First-principles data

non-crystalline Si0.56Zr0.24Al0.2O1.63N0.18; r2SCAN+rVV10 (remark: a learned potential made the glass); harmonic vibrational heat capacity per unit mass at 500 K 0.798 J g⁻¹ K⁻¹; harmonic vibrational heat capacity per unit mass at 600 K 0.843 J g⁻¹ K⁻¹
orthorhombic NaLi2PO4 [Pnma, orthorhombic]; r²SCAN; 1D u_rms(Na) at 298 K 0.126 Å; 1D u_rms(Li) at 298 K 0.107 Å; 1D u_rms(P) at 298 K 0.073 Å; 1D u_rms(O) at 298 K 0.095 Å
AgBi3O4Cl2 [Amm2]; r²SCAN; theoretical VBM–CBM gap 2.16 eV
β-Al0.25In0.25Ga1.5O3/β-AlGaO3 heterojunction, coherently strained to (−201)-oriented β-Ga2O3; a dielectric-dependent hybrid + spin-orbit coupling (remark: this method failed a lab check: barrier for holes); band offset VBM(first layer) − VBM(second layer) 0.303 eV
tetragonal Ba4Zr3O10 [I4/mmm, tetragonal], Ba vacancy (VBa), at (0, 0, 0.3), Wyckoff 4e, for the growth condition that minimizes the defect's E_f; r2SCAN with HSE06 band edges (remark: further charges may be stable); formation energy (EF = Eg/2) 0.79 eV
tetragonal Hf2ZrCu [P4/mmm, tetragonal]; r²SCAN; Fermi-level DOS projected onto Hf 5d orbitals (per eV per Hf atom) 0.80; Fermi-level DOS projected onto Zr 4d orbitals (per eV per Zr atom) 0.38; Fermi-level DOS projected onto Cu 3d orbitals (per eV per Cu atom) 0.099
monoclinic ordered Sr0.75Ca0.25SnO3 [Pm, monoclinic], hole carriers; HSE06 + spin-orbit coupling; peak thermoelectric power factor per relaxation time at room temperature 16 ×10¹⁰ W/(m K² s); peak thermoelectric power factor per relaxation time at 600 K 27 ×10¹⁰ W/(m K² s); peak thermoelectric power factor per relaxation time at 900 K 29 ×10¹⁰ W/(m K² s)
CdZn4Te4S [Imm2], neutral Te vacancy, site 4d at 0 0.1 0.3, Te-rich; r2SCAN+rVV10; formation enthalpy 3.15 eV
monoclinic BaSr2RuO6 [P21/c, monoclinic]; r²SCAN; elastic constant C11 149 GPa; elastic constant C12 88.9 GPa; elastic constant C13 74.9 GPa; elastic constant C22 163 GPa; elastic constant C23 48.8 GPa; elastic constant C33 138 GPa
orthorhombic Yb3CoSn6 [Cmcm, orthorhombic]; r²SCAN; maximum ρλ over the transport axes 37.5 ×10⁻¹⁶ Ω m²
hexagonal HoMgIn [P-62m, hexagonal]; r2SCAN + spin-orbit coupling (remark: The undoped crystal's own electrons and holes change the coefficient by 10 μV/K or more up to 10²⁰ per cm³ at 300 K, up to 10²¹ at 600 K and up to 10²¹ at 900 K, and the second set's often at heavier doping and lower temperature too. Those values, of which some even have their sign reversed, hang on the overlap, and on giving electrons and holes the same relaxation time. r2SCAN can close a real gap. In the DFT code and without spin-orbit coupling, HSE06 gives these bands no gap); 300 K thermoelectric power (TEP) without doping -14 uV/K; 600 K thermoelectric power (TEP) without doping -26 uV/K; 900 K thermoelectric power (TEP) without doping -28 uV/K
defect chalcopyrite ZnIn2Te4; r2SCAN+D3; theoretical direct gap Eg^dir 1.40 eV; vs experiment: smallest direct gap 1.87 eV (reflectivity)
NiAsTe [P21/c]; r²SCAN; ε″ (interband, 3 eV) 17; ε″ (interband, 5 eV) 7.4
La6SnAs2Te3 [C2/m]; r2SCAN+rVV10; DOS at EF with SOC 0.39 per eV per atom
C49 ZrSi2, biaxial ε∥ = +1%, (010) plane; MVS; density of states within about 0.2 eV of the Fermi energy 0.215 states/eV per atom
AgIn5S8 [F-43m], holes; HSE06 + spin-orbit coupling; absolute Seebeck coefficient S(T = 300 K) at doping level N = 1e+18 cm⁻³ 749 uV/K; absolute Seebeck coefficient S(T = 300 K) at doping level N = 1e+19 cm⁻³ 551 uV/K; absolute Seebeck coefficient S(T = 300 K) at doping level N = 1e+20 cm⁻³ 352 uV/K; absolute Seebeck coefficient S(T = 300 K) at doping level N = 1e+21 cm⁻³ 155 uV/K
high-BaSi2O5, As incorporated on the Si sublattice (AsSi), Wyckoff site 8f, x = 0.07, y = 0.11, z = 0.77; r2SCAN with HSE06 band edges (remark: further charges may be stable); (1+/1-) defect level above the top of the valence band 3.58 eV; (1+/1-) defect level below the bottom of the conduction band 3.00 eV; (1-/3-) defect level above the top of the valence band 6.21 eV
wurtzite CdS [P63mc], (11-20) surface, ending in CdS over CdS, from the bulk band edges; HSE06; surface ionization potential 6.65 eV; vs experiment: CdS (P63mc): surface ionisation energy 7.21 eV
trigonal RuCoCu2Al6 [P3m1, trigonal]; SCAN+rVV10; density of states within about 0.4 eV of the Fermi energy 0.388 states/eV per atom
Y2HfN3 [C2/m]; HSEsol; density of states within about 0.4 eV of the Fermi energy 0.151 states/eV per atom
Ca3MgN2 [C2/m]; r2SCAN+rVV10; avg. Bader vol. (Ca) 21.5 Å3; avg. Bader vol. (Mg) 20.1 Å3; avg. Bader vol. (N) 23.1 Å3
triclinic Ba11Hf5S23 [P-1, triclinic]; HSE06; theoretical direct gap Eg^dir 1.64 eV
CaMnF6 [Fm-3m], (001) surface, 12.1 Å film; MS-B86bl; largest on-site spin moment 2.706 Bohr magnetons
alpha-BP3N6; r2SCAN shifted to the HSE06 gap; photon energy hν at the 1 per micron onset of direct absorption 6.07 eV; theoretical absorption onset energy minus bandgap 0.09 eV; photon energy hν at the 10 per micron onset of direct absorption 6.59 eV; α_dir(589 nm) 0.00 per μm; ideal solar cell efficiency η (thickness L = 0.5 μm, direct absorption) 0.0 %